Calculated properties

RhScSr3O6 (No. 167) / DFT-r2SCAN / energy above hull 0.0 meV/atom / cohesive energy 5.75 eV/atom / density 5.64 g/cm³
VCeF6 (No. 12) / r2SCAN+U / energy above hull 74 meV/atom / density 3.49 g/cm³
PaTaO5 (C2/c) / DFT-r2SCAN / energy above hull 0.0 meV/atom / cohesive energy 7.57 eV/atom / density 8.23 g/cm³ / formation energy with spin-orbit coupling -3.502 eV/atom
C16H18NO3P (P-1) / r2SCAN+rVV10 / energy above hull 158 meV/atom / cohesive energy 4.94 eV/atom / density 1.43 g/cm³
LuRbCs2F6 (No. 225) / DFT-r2SCAN / energy above hull 7 meV/atom / cohesive energy 4.73 eV/atom / density 4.84 g/cm³
SnAl4O7 (No. 31) / DFT-r2SCAN / energy above hull 110 meV/atom / cohesive energy 6.01 eV/atom / density 3.46 g/cm³ / formation energy with spin-orbit coupling -2.878 eV/atom
RbTlTcBr6 (C2/c) / r2SCAN+rVV10 / energy above hull 105 meV/atom / cohesive energy 3.04 eV/atom / density 4.48 g/cm³ / formation energy with spin-orbit coupling -0.938 eV/atom
Ca2YOsO6 (P21/c) / DFT-r2SCAN / energy above hull 4 meV/atom / cohesive energy 6.09 eV/atom / density 5.89 g/cm³ / formation energy with spin-orbit coupling -2.750 eV/atom
TlCrF3 (P4/mbm) / r2SCAN+U / energy above hull 32 meV/atom / density 6.77 g/cm³ / formation energy with spin-orbit coupling -2.382 eV/atom
MnZnTb2O6 (No. 14) / r2SCAN+U (remark: 4f levels left out) / energy above hull 0.0 meV/atom / density 8.03 g/cm³ / net moment without 4f moments 3 μB per formula unit
Na2H2P2O7 (Fddd) / DFT-r2SCAN / energy above hull 0.0 meV/atom / cohesive energy 4.69 eV/atom / density 2.58 g/cm³
NpLiF4 (No. 15) / DFT-r2SCAN / energy above hull 55 meV/atom / cohesive energy 5.39 eV/atom / density 6.60 g/cm³ / formation energy with spin-orbit coupling -3.771 eV/atom
HoSI (No. 59) / r2SCAN+rVV10 (remark: 4f levels left out) / energy above hull 0.0 meV/atom / density 5.37 g/cm³ / formation energy with spin-orbit coupling -2.063 eV/atom
AgRbCl2 (No. 63) / r2SCAN+rVV10 / energy above hull 22 meV/atom / cohesive energy 3.12 eV/atom / density 3.84 g/cm³
C15H13N3O3 (No. 2) / r2SCAN+rVV10 / energy above hull 333 meV/atom / cohesive energy 5.03 eV/atom / density 1.43 g/cm³
Ca2ZnBi2 (P21/c) / r2SCAN+rVV10 / energy above hull 17 meV/atom / cohesive energy 3.02 eV/atom / density 6.39 g/cm³ / formation energy with spin-orbit coupling -0.756 eV/atom
PuKRbCl6 (No. 9) / r2SCAN+U / energy above hull 5 meV/atom / density 3.47 g/cm³
CeBaK2F8 (No. 119) / DFT-r2SCAN / energy above hull 3 meV/atom / cohesive energy 5.01 eV/atom / density 4.02 g/cm³
RuMgF6 (No. 148) / DFT-r2SCAN / energy above hull 0.0 meV/atom / cohesive energy 4.34 eV/atom / density 3.97 g/cm³
CrAl2Ac3O9 (No. 164) / r2SCAN+U / energy above hull 0.0 meV/atom / density 8.77 g/cm³ / formation energy with spin-orbit coupling -3.518 eV/atom
C8H16Cl2CuHg2N8 (No. 2) / r2SCAN+rVV10 / energy above hull 236 meV/atom / cohesive energy 4.05 eV/atom / density 2.93 g/cm³ / formation energy with spin-orbit coupling -0.113 eV/atom
Pu3HgTl2O12 (No. 2) / r2SCAN+U / energy above hull 196 meV/atom / density 7.92 g/cm³
MnTl2Cl6 (No. 225) / r2SCAN+U+rVV10 / energy above hull 46 meV/atom / density 5.04 g/cm³ / formation energy with spin-orbit coupling -1.113 eV/atom
MnZnNa4O6 (No. 5) / r2SCAN+U / energy above hull 77 meV/atom / density 3.95 g/cm³
Nd2NI3 (C2/m) / r2SCAN+rVV10 (remark: 4f levels left out) / energy above hull 36 meV/atom / density 5.78 g/cm³ / formation energy with spin-orbit coupling -1.681 eV/atom
Li2NaICl6 (No. 1) / r2SCAN+rVV10 / energy above hull 76 meV/atom / cohesive energy 2.72 eV/atom / density 2.47 g/cm³ / formation energy with spin-orbit coupling -1.347 eV/atom
CoC2N4H2 (Pnnm) / DFT-r2SCAN / energy above hull 173 meV/atom / cohesive energy 4.81 eV/atom / density 2.53 g/cm³
C12H8F3N3O (No. 2) / r2SCAN+rVV10 / energy above hull 288 meV/atom / cohesive energy 5.19 eV/atom / density 1.73 g/cm³
PuLiK2Br6 (No. 14) / r2SCAN+rVV10 / energy above hull 32 meV/atom / cohesive energy 3.53 eV/atom / density 4.32 g/cm³ / formation energy with spin-orbit coupling -1.911 eV/atom
VMgF6 (No. 2) / r2SCAN+U / energy above hull 0.0 meV/atom / density 3.15 g/cm³
BiI2Br (No. 12) / r2SCAN+rVV10 / energy above hull 8 meV/atom / cohesive energy 2.34 eV/atom / density 5.50 g/cm³ / formation energy with spin-orbit coupling -0.523 eV/atom
LuNH3Cl3 (No. 2) / r2SCAN+rVV10 / energy above hull 0.0 meV/atom / cohesive energy 4.11 eV/atom / density 3.52 g/cm³